Simulation summary

Ir4Ge5 (P-4c2) / r2SCAN meta-GGA (remark: has imaginary modes; without LO-TO splitting) / highest phonon wavenumber at q = 0 (without LO–TO splitting): 316 1/cm
BaIr2B2 (I4/mmm), electrons / r2SCAN with spin–orbit coupling (remark: The undoped crystal's own electrons and holes change the coefficient by 10 μV/K or more up to 10²¹ per cm³ at 300 K, up to 10²¹ at 600 K and up to 10²¹ at 900 K, and the second set's often at heavier doping and lower temperature too. Those values, of which some even have their sign reversed, hang on the overlap, and on giving electrons and holes the same relaxation time. r2SCAN can close a real gap. HSE06 gives these bands no gap) / Seebeck coefficient S at T = 900 K and doping concentration 1e+18 cm⁻³: 10 uV/K / Seebeck coefficient S at T = 900 K and doping concentration 1e+19 cm⁻³: 10 uV/K / Seebeck coefficient S at T = 900 K and doping concentration 1e+20 cm⁻³: 10 uV/K / Seebeck coefficient S at T = 900 K and doping concentration 1e+21 cm⁻³: 4 uV/K
SrTeH2F4 (P-1) / TASK (remark: doubtful) / hole effective mass (harmonic mean over directions): 0.690 m_0
KBrCl6 (C2/m) / r2SCAN+rVV10 shifted to the HSE06 gap / static refractive index n(0): 1.98 / ε_∞: 3.91 / refractive index at 589 nm: 2.12 / long-wavelength birefringence: 0.376 / birefringence at a wavelength of 589 nm: 0.481 / Abbe number: 8.1
calcium metavanadate (C2/m), vanadium-on-Ca antisite defect / r2SCAN with HSE06 band edges / (3+/2+) thermodynamic transition level above the valence band edge: 1.31 eV / (3+/2+) thermodynamic transition level below the conduction band edge: 3.20 eV / (2+/+) thermodynamic transition level above the valence band edge: 2.10 eV / (2+/+) thermodynamic transition level below the conduction band edge: 2.41 eV / (+/0) thermodynamic transition level above the valence band edge: 3.17 eV / (+/0) thermodynamic transition level below the conduction band edge: 1.34 eV
HfPd5Zn (P4/mmm) / HSE06 hybrid DFT / lowest optical phonon frequency at Γ (imaginary shown as negative): 93.41 1/cm
CaLaRh4Sn2 (P-6m2) / r2SCAN meta-GGA / absolute value of the nuclear quadrupole coupling constant of lanthanum: 61.2 MHz / La NQR frequency ν_NQR (highest line): 13.1 MHz / zz component of the Sn electric-field-gradient tensor in its principal axis system: 16.1 ×10²¹ V/m² / (V_xx − V_yy)/V_zz at the Sn site: 0.00
KBiSe2 (potassium bismuth selenide) (R3m) / MACE-MPA-0+D3(BJ) (machine-learned potential) / ΔE_f: -0.85 eV atom⁻¹
AgCu2TaSe4 (silver copper tantalum selenide) (P-42m), at 300 K / r2SCAN+rVV10 / median MFP of heat-carrying phonons: 100 nm / thermal-conductivity-weighted median phonon group velocity: 1.6 km s⁻¹ / median lifetime of heat-carrying phonons: 57 ps
LuCu4Ga intermetallic (Cmmm) / PET-OMAD-S (machine-learned potential) / lowest optical phonon frequency at Γ (imaginary shown as negative): 47.71 1/cm
Ca2Ir2In intermetallic (Immm) / r2SCAN meta-GGA / atomic volume: 22.0 Å³ per atom
O2ZrF5 (Cmmm) / r2SCAN+rVV10 / average Bader volume of Zr: 9.1 Å^3 / average Bader volume of O: 13.1 Å^3 / average Bader volume of F: 14.3 Å^3
CrGa4 intermetallic (Im-3m), (110)-oriented surface, terminated by a half-occupied layer of Ga over CrGa2 / r2SCAN meta-GGA / electron work function: 3.91 eV
ordered Ba0.5Ca0.5Ga2O4 (Imm2), La atom occupying a Ca lattice site / r2SCAN with HSE06 band edges / (+/0) thermodynamic transition level above the valence band edge: 4.89 eV / (+/0) thermodynamic transition level below the conduction band edge: 0.04 eV
Pd3NiTi2HfAs4 (Pm) / r2SCAN meta-GGA / DOS at E_F: 0.15 per eV per atom
SrAu6Sn2 intermetallic (P4/mmm) / r2SCAN meta-GGA / imaginary part of the interband dielectric function at 3 eV: 9.1 / imaginary part of the interband dielectric function at 5 eV: 4.7
YPdGa intermetallic (P-62m) / r2SCAN meta-GGA / PDOS(E_F) of yttrium 4d orbitals per eV per atom of Y: 0.95 / PDOS(E_F) of palladium 4d orbitals per eV per atom of Pd: 0.19 / PDOS(E_F) of gallium 4s orbitals per eV per atom of Ga: 0.028 / PDOS(E_F) of gallium 4p orbitals per eV per atom of Ga: 0.76
C8H20Cu4N2O18P4 (P-1) / r2SCAN+rVV10 / shear modulus: 17.8 GPa / Young's modulus (Y): 46.1 GPa / Poisson's ratio: 0.30 / ρ_calc: 2.56 g/cm^3 / bulk modulus −V(∂P/∂V): 26.3 GPa / universal anisotropy factor A_U: 3.8
Hf2SiO (P63/mmc), +1.5% biaxial strain in the (0001) plane / HSE06 hybrid DFT / atomic volume: 14.7 Å³ per atom
ScPt5Zn4 intermetallic (P4/mmm) / r2SCAN meta-GGA / imaginary part of the interband dielectric function at 3 eV: 11 / imaginary part of the interband dielectric function at 5 eV: 8.1
SnGa4Sb2Te (I-42m) / HSE06 hybrid DFT / theoretical band gap: 0.79 eV
CaNiCuP2 (calcium nickel copper phosphide) (I-4m2) / r2SCAN meta-GGA / atomic volume: 14.6 Å³ per atom
AgScV2O7 (silver scandium vanadium oxide) (C2) / r2SCAN meta-GGA / ΔE(VB1–VB2): 0.65 eV
Pd3Pt2Au intermetallic (P4/mmm) / r2SCAN with spin–orbit coupling / Au orbital magnetic moment (spin quantization axis along c): 0.005 μB / orbital moment μ_L of Au with magnetisation parallel to [110]: 0.008 μB